Computed values

Task: estimate the r2SCAN+rVV10 result for UY3Li3Se8 [R-3m, #166].
Answer: E_hull 22 meV atom⁻¹, crystal binding energy relative to isolated atoms 4.89 eV/atom, mass per unit volume 5.21 g/cm³ and heat of formation with spin-orbit effects included -1.853 eV/atom

Q: What does MACE-MPA-0 (machine-learned potential) give for WHf2VC4 [Pmmm, #47]?
A: The min. optical phonon freq. at Γ (imag. as negative) is 51.03 cm⁻¹.